Calculated properties

- O8 Si3 Zr1 (Fmm2): GGA-PBE conventional cell volume 1011 Å³, number of atoms in the cell 48
- InGaN2 (P3m1): GGA-PBE cell volume (4 atoms) 56.07 Å³, volume per atom 14.02 Å³
- Ni (Fm-3m): SCAN volume of the unit cell 41.38 Å³, number of atoms in the cell 4, volume per atom 10.35 Å³
- Y2C electride (R-3m): r2SCAN0 unit cell volume (hexagonal axes) 208.3 Å³, number of atoms in the cell 9, volume per atom 23.14 Å³
- 1T-HfS2: optB88-vdW cell volume V 66.88 Å³, number of formula units Z 1
- Ag1 Ba1 Sb1 (P-6m2): PET-OMAD-S (machine-learned potential) cell volume V (Z = 1) 92.51 Å³, volume per atom 30.84 Å³
- scheelite-type CaWO4: AM05 cell volume (24 atoms) 312.0 Å³
- Sc5SiS4 (I4/m): PET-MAD-S 1.6 (machine-learned potential) volume of the conventional unit cell (20 atoms) 366.8 Å³